crystal	space group	case	method	remark	result
monoclinic ordered CsGe0.25Si0.75	Cc	-	hybrid DFT (HSE06)	-	computed smallest valence-to-conduction band separation at the same k-point 2.04 eV
rhombohedral Bi2SSeTe	R3m	2D sheet, 3L	PBEsol+D3(BJ)	-	computed minimum direct band gap 0.452 eV
tetragonal Ni2YbGe2	I4/mmm	-	DFT (r2SCAN)	-	mean atomic volume 16 Å³ per atom
HfTi3H8	I4/mmm	-	PET-OMAD-S (machine-learned potential)	doubtful: it relaxed to a cell whose proportions differ from the given one's by over 8%	mean atomic volume 7 Å³ per atom